Calculated properties

- Cs2RbPa3S8 [P1]: r²SCAN+rVV10 net spin moment μ_S from a spin-orbit calculation 1.74 μB per formula unit
- Re2Co21B6 [Fm-3m]: r²SCAN net spin moment μ_S from a spin-orbit calculation 23.37 μB per formula unit
- Ba8Ga2Sn [C2/m]: r²SCAN net spin moment μ_S from a spin-orbit calculation 1.91 μB per formula unit
- Ta2Co5AlB2 [P4/mbm]: r²SCAN net spin moment μ_S from a spin-orbit calculation 3.98 μB per formula unit
- Rb4YPu3O12 [I4/mmm]: r²SCAN net spin moment μ_S from a spin-orbit calculation 4.72 μB per formula unit
- Fe3W(PO4)6 [R3]: r²SCAN+U net spin moment μ_S from a spin-orbit calculation 8.00 μB per formula unit
- Ca4GaBi [C2/c]: r²SCAN net spin moment μ_S from a spin-orbit calculation 1.00 μB per formula unit
- TaV2Sn [Ama2]: r²SCAN net spin moment μ_S from a spin-orbit calculation 0.92 μB per formula unit
- Rb6IF12 [R-3]: r²SCAN net spin moment μ_S from a spin-orbit calculation 1.00 μB per formula unit
- Ni2PtIn [I-4m2]: r²SCAN net spin moment μ_S from a spin-orbit calculation 0.96 μB per formula unit
- WNi9Sb2 [P4/mmm]: r²SCAN net spin moment μ_S from a spin-orbit calculation 1.62 μB per formula unit
- Hf7As4 [C2/m]: r²SCAN net spin moment μ_S from a spin-orbit calculation 0.56 μB per formula unit
- K2Ta3WO12 [R-3m]: r²SCAN net spin moment μ_S from a spin-orbit calculation 1.00 μB per formula unit
- Y7IrSe5 [Cmc21]: r²SCAN+rVV10 net spin moment μ_S from a spin-orbit calculation 0.36 μB per formula unit
- PbBi6O12 [R-3]: r²SCAN net spin moment μ_S from a spin-orbit calculation 1.87 μB per formula unit
- Bi2O3(SeO4) [P1]: r²SCAN net spin moment μ_S from a spin-orbit calculation 0.50 μB per formula unit
- K3BaPu2O9 [Cm]: r²SCAN net spin moment μ_S from a spin-orbit calculation 0.90 μB per formula unit
- Ta3V7Si6 [P-62m]: r²SCAN net spin moment μ_S from a spin-orbit calculation 3.13 μB per formula unit
- Ta3Fe5B2 [P4/mbm]: r²SCAN net spin moment μ_S from a spin-orbit calculation 0.40 μB per formula unit
- V6GaSb [Pm-3]: r²SCAN net spin moment μ_S from a spin-orbit calculation 1.07 μB per formula unit
- Sc6AuBi2 [P-62m]: r²SCAN net spin moment μ_S from a spin-orbit calculation 5.38 μB per formula unit